First-principles data

At the r²SCAN level, CaNi3P2 (C2/m) shows a mean Bader charge (Ca) of 1.37 e, a mean Bader charge (Ni) of 0.04 e and a mean Bader charge (P) of -0.74 e.
According to r²SCAN, SnMgPr (Pnma) has a mean Bader charge (Pr) of 1.23 e, a mean Bader charge (Mg) of 1.37 e and a mean Bader charge (Sn) of -2.60 e.
According to r2SCAN+rVV10, C16H13Br4N (P-1) has a mean Bader charge (C) of 0.07 e, a mean Bader charge (H) of 0.03 e, a mean Bader charge (N) of -1.33 e and a mean Bader charge (Br) of -0.07 e.
According to r²SCAN, Pd8SbTe2 (C2/m) has a mean Bader charge (Pd) of -0.15 e, a mean Bader charge (Sb) of 0.64 e and a mean Bader charge (Te) of 0.27 e.
According to r²SCAN, RhNb2Si2 (C2/m) has a mean Bader charge (Nb) of 1.06 e, a mean Bader charge (Rh) of -1.40 e and a mean Bader charge (Si) of -0.36 e.
At the r2SCAN+U level, PbNp(PO4)2 (R-3) shows a mean Bader charge (Pb) of 1.56 e, a mean Bader charge (Np) of 2.72 e, a mean Bader charge (P) of 3.86 e and a mean Bader charge (O) of -1.50 e.
At the r²SCAN level, Ga3ZnPt4Sr2 (P-4m2) shows a mean Bader charge (Sr) of 1.44 e, a mean Bader charge (Pt) of -1.18 e, a mean Bader charge (Zn) of 0.37 e and a mean Bader charge (Ga) of 0.49 e.
According to r2SCAN+rVV10, Al3PrBr12 (P3121) has a mean Bader charge (Pr) of 2.05 e, a mean Bader charge (Al) of 2.36 e and a mean Bader charge (Br) of -0.76 e.
According to r2SCAN+rVV10, Bi3Pd4MgBa2 (P-4m2) has a mean Bader charge (Ba) of 1.26 e, a mean Bader charge (Mg) of 1.44 e, a mean Bader charge (Pd) of -0.88 e and a mean Bader charge (Bi) of -0.15 e.
According to r²SCAN, Sc2BaF8 (C2) has a mean Bader charge (Ba) of 1.78 e, a mean Bader charge (Sc) of 2.25 e and a mean Bader charge (F) of -0.79 e.
According to r²SCAN, Ag9Pd4Ca11 (Cmmm) has a mean Bader charge (Ca) of 1.34 e, a mean Bader charge (Pd) of -1.28 e and a mean Bader charge (Ag) of -1.07 e.
At the r2SCAN+U level, UBe2Ba2O6 (R-3m) shows a mean Bader charge (Ba) of 1.58 e, a mean Bader charge (Be) of 1.74 e, a mean Bader charge (U) of 2.56 e and a mean Bader charge (O) of -1.53 e.
According to r2SCAN+rVV10, SbF3 (Ama2) has a mean Bader charge (Sb) of 2.28 e and a mean Bader charge (F) of -0.76 e.
At the r2SCAN+rVV10 level, BiSrRaAt (R3m) shows a mean Bader charge (Ra) of 1.34 e, a mean Bader charge (Sr) of 1.43 e, a mean Bader charge (Bi) of -1.91 e and a mean Bader charge (At) of -0.86 e.
At the r²SCAN level, CuCa5 (P4/mmm) shows a mean Bader charge (Ca) of 0.43 e and a mean Bader charge (Cu) of -1.96 e.
According to r²SCAN, Ca2Ni3RhGe4 (P-4m2) has a mean Bader charge (Ca) of 1.40 e, a mean Bader charge (Ni) of -0.42 e, a mean Bader charge (Rh) of -0.69 e and a mean Bader charge (Ge) of -0.21 e.
According to r2SCAN+rVV10, YLa3P4 (P2/c) has a mean Bader charge (La) of 1.71 e, a mean Bader charge (Y) of 1.88 e and a mean Bader charge (P) of -1.75 e.
At the r2SCAN+rVV10 level, Ti13Te24 (P-1) shows a mean Bader charge (Ti) of 1.46 e and a mean Bader charge (Te) of -0.79 e.
At the r²SCAN level, Bi2TmLi3Se6 (C2/m) shows a mean Bader charge (Li) of 0.91 e, a mean Bader charge (Tm) of 1.91 e, a mean Bader charge (Bi) of 1.19 e and a mean Bader charge (Se) of -1.17 e.
According to r2SCAN+U, RuMnBi2O8 (Cmmm) has a mean Bader charge (Bi) of 2.41 e, a mean Bader charge (Mn) of 1.82 e, a mean Bader charge (Ru) of 1.99 e and a mean Bader charge (O) of -1.08 e.
According to r²SCAN, FeIr2Pt (P2/m) has a mean Bader charge (Fe) of 0.86 e, a mean Bader charge (Ir) of -0.23 e and a mean Bader charge (Pt) of -0.40 e.
According to r²SCAN, Zn3RhCa2Ge4 (P-4m2) has a mean Bader charge (Ca) of 1.41 e, a mean Bader charge (Rh) of -0.75 e, a mean Bader charge (Zn) of 0.01 e and a mean Bader charge (Ge) of -0.52 e.
At the r2SCAN+rVV10 level, Y4Se5S (C2/m) shows a mean Bader charge (Y) of 1.97 e, a mean Bader charge (Se) of -1.28 e and a mean Bader charge (S) of -1.48 e.
According to r2SCAN+U, CuMn(SeO4)2 (C2/m) has a mean Bader charge (Cu) of 1.33 e, a mean Bader charge (Mn) of 1.64 e, a mean Bader charge (Se) of 2.93 e and a mean Bader charge (O) of -1.10 e.